Computed values

With r2SCAN meta-GGA, we obtain for ordered Ba₀.₂₅Ca₀.₇₅S [#123] a min. optical phonon freq. at Γ (imag. as negative) of 61.94 1/cm.

With DFT (PBEsol), we obtain for LaNiSi [#109] a min. optical phonon freq. at Γ (imag. as negative) of 66.16 1/cm.

With PET-MAD-S 1.6 (machine-learned potential), we obtain for SrMgZnGa₂ [#119] (+1.5% (110) biaxial strain) a min. optical phonon freq. at Γ (imag. as negative) of 90.97 1/cm.

Calculations on Hf₄PtZn [#65] with PET-OMAD-S (machine-learned potential) yield a min. optical phonon freq. at Γ (imag. as negative) of 54.41 1/cm.

With HSE06 hybrid DFT, we obtain for AuInPd₂ [#99] a min. optical phonon freq. at Γ (imag. as negative) of 86.94 1/cm.

Calculations on ordered In₀.₂Ga₀.₈Sb [#160] (external pressure of 1.5 GPa) with DFT (PBEsol) yield a min. optical phonon freq. at Γ (imag. as negative) of 27.09 1/cm.

With r2SCAN meta-GGA, we obtain for Cu3S2Se [R3m] a min. optical phonon freq. at Γ (imag. as negative) of 56.88 1/cm.

Calculations on Zr₂SnPtTe₈ [#156] with r2SCAN+D3(BJ) yield a min. optical phonon freq. at Γ (imag. as negative) of 15.19 1/cm.

With MACE-MPA-0 (machine-learned potential), we obtain for SrCa₂SnO [#123] a min. optical phonon freq. at Γ (imag. as negative) of 87.46 1/cm.

With DFT (PBEsol), we obtain for Ti2Mo3WC3 [P3m1] a min. optical phonon freq. at Γ (imag. as negative) of 62.40 1/cm, a phonon contribution to the basal-plane electrical resistivity at 300 K of 21.86 μΩ·cm, a phonon-limited resistivity along the c axis at 300 K of 26.14 μΩ·cm, a λ of 0.345 and an electron mean free path λ (300 K) of 6.401 nm.

With HSE06 hybrid DFT, we obtain for ScGaCO [#166] a min. optical phonon freq. at Γ (imag. as negative) of 109.6 1/cm.

With PET-OMat-S (machine-learned potential), we obtain for ZnBiS₂I [#12] a min. optical phonon freq. at Γ (imag. as negative) of -84.14 1/cm.

Calculations on YScAu2Ge2 [P3m1] (+1.6% biaxial strain in the (0001) plane, other dimensions held) with DFT (PBEsol) yield a min. optical phonon freq. at Γ (imag. as negative) of 66.86 1/cm.

Calculations on CuAl₃P₂Se₂ [#115] (+2% biaxial strain parallel to (001), zero out-of-plane strain) with DFT (PBEsol) yield a min. optical phonon freq. at Γ (imag. as negative) of 62.94 1/cm.

With HSE06 hybrid DFT, we obtain for CV₂ [#164] (+3% uniaxial strain parallel to [0001]) a min. optical phonon freq. at Γ (imag. as negative) of 198.6 1/cm.

Calculations on Fe₂Pd₃Au [#123] with DFT (PBEsol) yield a min. optical phonon freq. at Γ (imag. as negative) of 66.50 1/cm.